Calculated properties

Task: estimate the PET-OMat-S (machine-learned potential) result for Ag2Sc3 (I4/mmm).
Answer: volume of the unit cell (Z = 2) 214.6 Å³ and volume per atom 21.46 Å³

Q: What does r²SCAN give for orthorhombic Y2W3O12 (Pbcn)?
A: The volume of the unit cell (Z = 4) is 1434 Å³ and the volume per atom is 21.09 Å³.

Q: What does rev-vdW-DF2 give for B3N2Sb (C2/m)?
A: The cell volume is 274.7 Å³ and the number of atoms in the cell is 24.

Q: What does r2SCAN+rVV10 give for Ge3N2 (R3m)?
A: The cell volume (hexagonal axes) is 204.3 Å³ and the number of formula units Z is 3.

Q: What does r²SCAN give for In4MgPd (Cmcm)?
A: The unit cell volume (Z = 4) is 546.0 Å³ and the volume per atom is 22.75 Å³.

Task: estimate the r2SCAN+U result for FeAsO4 (I41md).
Answer: unit cell volume 236.6 Å³ and number of atoms in the cell 24

Task: estimate the r²SCAN result for NZnZr3 (Cmcm).
Answer: unit cell volume (Z = 4) 342.0 Å³ and volume per atom 17.10 Å³

Task: estimate the PET-MAD-S 1.6 (machine-learned potential) result for BeCdZn2S4 (Cm).
Answer: unit cell volume (Z = 2) 311.9 Å³ and volume per atom 19.50 Å³

Task: estimate the r²SCAN result for scheelite-type GdNaO8W2 (I-4).
Answer: unit cell volume 309.6 Å³ and number of formula units Z 2

Q: What does PBEsol give for Al2AsIn2Sb3 (Pmm2)?
A: The conventional cell volume is 240.4 Å³, the number of formula units Z is 1 and the volume per atom is 30.04 Å³.

Q: What does r²SCAN give for Al3C4Hf2 (P6_3/mmc)?
A: The unit cell volume is 211.1 Å³, the number of formula units Z is 2 and the volume per atom is 11.73 Å³.

Task: estimate the r²SCAN result for Co2Ga2Ge (P-3m1).
Answer: unit cell volume 66.40 Å³ and number of formula units Z 1

Q: What does GFN1-xTB (tight binding) give for moissanite-6H (CSi)?
A: The volume of the unit cell (Z = 6) is 135.4 Å³.

Q: What does r²SCAN give for CsS3Ta (P6_3mc)?
A: The cell volume (10 atoms) is 287.7 Å³.

Task: estimate the r²SCAN result for AuAgSn4 (Fd-3m).
Answer: cell volume V 2438 Å³, number of formula units Z 16 and volume per atom 25.39 Å³

Q: What does r²SCAN give for BaNi2In5 (Immm)?
A: The volume of the conventional unit cell is 366.6 Å³ and the number of atoms in the cell is 16.

Task: estimate the r2SCAN+D3(BJ) result for orthorhombic perovskite GeMgO3.
Answer: volume of the conventional unit cell 181.7 Å³, number of formula units Z 4 and volume per atom 9.083 Å³

Task: estimate the GAM result for AgBC4N4 (P-43m).
Answer: cell volume 199.6 Å³ and number of formula units Z 1

Q: What does r2SCAN+rVV10 give for Rb2TcNCl5 (Pnma)?
A: The unit-cell volume (36 atoms) is 926.3 Å³.

Task: estimate the PBE result for AlAuGa2P4 (Pm).
Answer: volume of the conventional unit cell 168.5 Å³ and number of formula units Z 1

Q: What does LDA give for antiperovskite BiMg3N?
A: The unit cell volume (5 atoms) is 84.49 Å³.

Task: estimate the HSE06 result for FeNbO4 (Cmmm) (remark: not the ground state).
Answer: unit cell volume (Z = 2) 132.8 Å³

Task: estimate the r²SCAN result for GaMnNi14 (Amm2).
Answer: cell volume V (Z = 2) 347.8 Å³ and volume per atom 10.87 Å³

Task: estimate the MS-PBEl result for Ga2InSn (Fm-3m).
Answer: cell volume (Z = 4) 361.4 Å³